DFT results

CaAl2O4 [P21/m] was studied in DFT-r2SCAN, where its magnetic moment per atom equals 0.00 μB per atom.